First-principles data

At the r²SCAN level, the Zn-Ga-Al compound ZnGa4Al5 (No. 47) shows a spectral width of the hyperbolic regime of 0.00 eV and a mean imaginary part of the interband dielectric function from 800 to 2500 nm of 40. According to the study of adsorption in HSE06+D4 (starting from r2SCAN's structures), the (10-10) surface of K2PtC2 (P-3m1) (slab: large) has an adsorption energy ΔE_H calculated with HSE06+D4 of 0.52 eV. At the GGA-PBEsol level, TaTe4 (P4/mcc) (+3.38% shear strain between [110] and [001]) shows a lowest zone-centre optic mode frequency (negative when imaginary) of 48.21 cm-1. At the r2SCAN+rVV10 level, TeSe (No. 1) (T/K = 600) shows a lattice thermal conductivity κ_L of an individual 100 nm crystallite along the a axis of 0.58 W/(m·K), a κ_L along b in a single 100 nm grain of 0.51 W/(m·K) and a lattice thermal conductivity along the c axis within a single 100 nm grain of 1.1 W/(m·K). At the r²SCAN level, HfCr2CP (Cmcm) shows an average chromium spin moment with its induced spin polarisation included of 1.1 μB. According to HSE06, on the structure from r2SCAN+D4, germanium monoselenide (GeSe) (No. 166) has a high-frequency dielectric constant (HSE06) of 14.08. According to HSE, Sr4P2Te (No. 227) has a calculated electronic band gap of 2.09 eV. According to r²SCAN, the Ba-Pd-Sn compound BaPd4Sn12 (No. 204) has a mean atoms-in-molecules (AIM) basin volume for Ba of 27.3 Å³, a mean atoms-in-molecules (AIM) basin volume for Pd of 22.0 Å³ and a mean atoms-in-molecules (AIM) basin volume for Sn of 26.2 Å³. At the r²SCAN level, scandium iridium silicide (Sc3IrSi3) (No. 62) shows a Fermi-level density of states of 0.48 per eV per atom. According to r2SCAN+rVV10, with independent particles, the Co-In-Sn compound Co3InSn2 (No. 191) has a film extinction coefficient at 193 nm of 2.43, a 193 nm refractive index (RI) of the film of 1.41 and a film thickness required to reach an optical density of 3 at 193 nm of 45 nm. At the r²SCAN level, trivanadium silicide in contact with aluminum phosphide (110) shows an interfacial energy of 0.76 J/m2. At the r²SCAN level, Zr5CuSb3 (P63/mcm) shows a Zr 4d partial density of states at the Fermi level per eV per Zr atom of 0.71, a Cu 3d partial density of states at the Fermi level per eV per Cu atom of 0.14, a Sb 5s partial density of states at the Fermi level per eV per Sb atom of 0.007 and a Sb 5p partial density of states at the Fermi level per eV per Sb atom of 0.067. According to r2SCAN+U, actinium molybdenum oxide (AcMoO3) (No. 74) has an E_form of -2.94 eV/atom. According to r2SCAN+rVV10, C14H10O4 (No. 13) has a hull distance of 169 meV/atom, a crystal binding energy relative to isolated atoms of 5.41 eV/atom and a crystal density of 1.55 g/cm3. According to rVV10, the V-Cr-Al compound V2Cr2Al5 (No. 71) ((001)-plane biaxial strain: -1%) has a volume of 13.9 Å3/atom. At the r2SCAN+rVV10 level, LiSrScBr6 (P-31c) shows a calculated electronic band gap of 3.60 eV. According to GGA-PBEsol, a neutral Sc interstitial in ScFe2SnO6 (R3) (40-atom cell, from the pure elements) has a defect formation enthalpy ΔH_f of -1.28 eV. At the HSEsol level, the Fe-Mn-Ga compound Fe2MnGa (No. 225) (remark: in its own antiferromagnetic order) shows a magnetic moment of 0.00 μB per atom. According to r²SCAN, copper gold sulfide (CuAuS) (No. 63) has a Cu RMS displacement per axis at 298 K of 0.177 angstrom, an Au RMS displacement per axis at 298 K of 0.158 angstrom and a S RMS displacement per axis at 298 K of 0.161 angstrom. According to vdW-DF-cx, ullmannite-type IrBiS (uniaxial [001] strain of -3.6%) has a calculated minimum direct energy gap of 1.124 eV. According to r²SCAN, lithium beryllium arsenide (LiBeAs) (No. 129) has a pressure coefficient of the band gap dE_g/dP of -8.4 meV/GPa, a calculated bandgap volume deformation potential α_V of 0.47 eV, a calculated volume deformation potential of the minimum direct band gap of -0.04 eV and a K of 56.1 GPa. At the r2SCAN with HSE06 band edges level, hydrogen at an interstitial site (H(i)) in orthorhombic perovskite calcium titanium oxide (remark: By its imaginary polar vibration the perfect crystal would distort at 0 K, and these numbers are for the undistorted form) shows a (0/+) donor level above the valence band of 3.92 eV and a (0/+) donor level below the conduction band of 0.00 eV. According to r²SCAN, Sm2NiGa9Ge2 (P4/nmm) has an average net Bader charge per Sm atom of 1.44 e, an average net Bader charge per Ni atom of -0.52 e, an average net Bader charge per Ga atom of -0.08 e and an average net Bader charge per Ge atom of -0.81 e. At the r²SCAN level, hollandite KRu4O8 shows a shear modulus G of 53 GPa.